At the r²SCAN level, YScAg2Ge2 (P3m1) shows an interband absorption edge of 0.33 eV, a solar absorptivity of the opaque material of 49 %, a visible light transmittance of a 10 nm film of 17 %, a width of the photon-energy range with hyperbolic dispersion of 0.00 eV and an interband ε_2 averaged over 800–2500 nm of 14.